DFT results

Q: What does r²SCAN give for CaPdAl9 [P63/mmc]?
A: The spectral reflectance R(λ) at 450 nm is 73 %, the spectral reflectance R(λ) at 550 nm is 69 %, the spectral reflectance R(λ) at 633 nm is 69 % and the spectral reflectance R(λ) at 650 nm is 70 %.

Task: estimate the r²SCAN result for ZnMn$_{2}$Cr [Fm$\bar{3}$m, #225].
Answer: spectral reflectance R(λ) at 450 nm 42 %, spectral reflectance R(λ) at 550 nm 39 %, spectral reflectance R(λ) at 633 nm 30 % and spectral reflectance R(λ) at 650 nm 34 %

Task: estimate the r²SCAN result for SnInMg [P2/m, #10].
Answer: spectral reflectance R(λ) at 450 nm 77 %, spectral reflectance R(λ) at 550 nm 87 %, spectral reflectance R(λ) at 633 nm 88 % and spectral reflectance R(λ) at 650 nm 88 %

Q: What does r²SCAN give for Ba3Ga2Si4 [C2/m]?
A: The spectral reflectance R(λ) at 450 nm is 37 %, the spectral reflectance R(λ) at 550 nm is 34 %, the spectral reflectance R(λ) at 633 nm is 30 % and the spectral reflectance R(λ) at 650 nm is 31 %.

Q: What does r²SCAN+rVV10 give for TaMnTe$_{4}$ [P$\bar{3}$m1, #164]?
A: The spectral reflectance R(λ) at 450 nm is 33 %, the spectral reflectance R(λ) at 550 nm is 42 %, the spectral reflectance R(λ) at 633 nm is 41 % and the spectral reflectance R(λ) at 650 nm is 42 %.

Task: estimate the r²SCAN result for Sc2ZrCu4Ge4 [Immm].
Answer: spectral reflectance R(λ) at 450 nm 50 %, spectral reflectance R(λ) at 550 nm 51 %, spectral reflectance R(λ) at 633 nm 49 % and spectral reflectance R(λ) at 650 nm 49 %

Q: What does r²SCAN give for In$_{3}$La$_{7}$N$_{2}$ [Cmmm, #65]?
A: The spectral reflectance R(λ) at 450 nm is 47 %, the spectral reflectance R(λ) at 550 nm is 56 %, the spectral reflectance R(λ) at 633 nm is 59 % and the spectral reflectance R(λ) at 650 nm is 59 %.

Q: What does r²SCAN give for Cd$_{2}$AgTlF$_{8}$ [Pmmm, #47]?
A: The spectral reflectance R(λ) at 450 nm is 8 %, the spectral reflectance R(λ) at 550 nm is 7 %, the spectral reflectance R(λ) at 633 nm is 7 % and the spectral reflectance R(λ) at 650 nm is 7 %.